Calculated properties

crystal	space group	method	result
L12 TiIr3	Pm-3m	r2SCAN+rVV10	volume of the conventional unit cell 56.63 Å³; number of formula units Z 1
scheelite SrWO4	-	PET-OMAD-S (machine-learned potential)	unit-cell volume (Z = 4) 346.1 Å³; volume per atom 14.42 Å³
ErBO3	C2/c	hybrid DFT (HSE06)	volume of the unit cell 634.2 Å³; number of atoms in the cell 60; volume per atom 10.57 Å³
ZrNi4Au4	I4/mmm	DFT (r2SCAN)	cell volume V (18 atoms) 265.9 Å³
K2AgRhCl6	Fm-3m	hybrid DFT (HSE06)	cell volume V (40 atoms) 1015 Å³; volume per atom 25.36 Å³
Sr2ZrGeO6	Pmm2	PBE+D3(BJ)	unit-cell volume 128.1 Å³; number of formula units Z 1; volume per atom 12.81 Å³
YIn4N5	C2/m	DFT-PBEsol	unit-cell volume (20 atoms) 258.2 Å³
CaZn2SSe2	I-4m2	hybrid DFT (HSE06)	cell volume V (Z = 2) 305.9 Å³; volume per atom 25.49 Å³
Na5InF8	R-3m	DFT-PBEsol	cell volume (hexagonal axes, 42 atoms) 630.1 Å³
Y5NiSe4	I4/m	hybrid DFT (HSE06)	volume of the unit cell 472.1 Å³; number of atoms in the cell 20
TiMoN2	P-3m1	PET-OMat-S (machine-learned potential)	cell volume 39.67 Å³; number of formula units Z 1; volume per atom 9.917 Å³
MgSnGe2N4	Cm	DFT-PBEsol	volume of the conventional unit cell (16 atoms) 213.2 Å³
TiPdGe	P-62m	PET-OMAD-S (machine-learned potential)	unit cell volume (9 atoms) 137.1 Å³
cuprite (Cu2O)	-	DFT (r2SCAN)	unit cell volume (Z = 2) 76.54 Å³
TiHf3O8	C2/m	PET-OMAD-S (machine-learned potential)	conventional cell volume 284.1 Å³; number of atoms in the cell 24
MnHfF6	R-3	CHGNet 0.3.0 (machine-learned potential)	unit cell volume (hexagonal axes) 410.3 Å³; number of formula units Z 3; volume per atom 17.09 Å³
In3AlGa2N3Sb3	P31m	DFT-PBEsol	volume of the unit cell 256.6 Å³; number of formula units Z 1
Ru7Al	Fm-3m	PET-OMat-S (machine-learned potential)	unit cell volume (32 atoms) 444.8 Å³; volume per atom 13.90 Å³
Cd2ZnCl6	C2/m	PET-OMAD-S+D3(BJ) (machine-learned potential)	unit-cell volume (Z = 2) 399.0 Å³
Ta3Sn	Pm-3m	DFT-PBE	unit cell volume 75.91 Å³; number of atoms in the cell 4; volume per atom 18.98 Å³
CsPrS2	R-3m	DFT-PBEsol	unit-cell volume (hexagonal axes, 12 atoms) 359.7 Å³; volume per atom 29.97 Å³
ZnVF5	P2_1/c	r2SCAN+U	unit cell volume 342.2 Å³; number of atoms in the cell 28; volume per atom 12.22 Å³
TiTa2Ru	I4/mmm	DFT-PBEsol	unit-cell volume 256.5 Å³; number of formula units Z 4; volume per atom 16.03 Å³
LaCuSbF	P4/nmm	DFT (r2SCAN)	cell volume 157.4 Å³; number of formula units Z 2
InBr	Pm-3m	hybrid DFT (HSE06)	unit cell volume (2 atoms) 63.62 Å³
ScAl3C3	P6_3/mmc	r2SCAN+rVV10	volume of the unit cell (Z = 2) 161.6 Å³
ZnRhF6	P-3	DFT-PBEsol	cell volume V 291.9 Å³; number of atoms in the cell 24
Li4Ta4Co4NiGe5	I-4	DFT (r2SCAN)	cell volume 485.3 Å³; number of formula units Z 2
Ca4SbBiO	I4mm	DFT-PBE	unit cell volume (14 atoms) 371.6 Å³
TaNbRe2Si8	P-1	PET-OMAD-S (machine-learned potential)	cell volume V 162.7 Å³; number of formula units Z 1
KO3Br	R3m	DFT-PBEsol	conventional cell volume (hexagonal axes) 251.6 Å³; number of formula units Z 3
W6GeSi	Pm-3	hybrid DFT (HSE06)	unit cell volume (8 atoms) 119.6 Å³